Simulation summary

Formula	Symmetry	Theory	Formation energy [eV/atom]	lab value
BSF	R3m, #160	rev-vdW-DF2	-1.54	-
InS	P63/mmc	r²SCAN+rVV10	-0.69	InS (Pnnm): formation enthalpy -138.1 kJ/mol (298.15 K)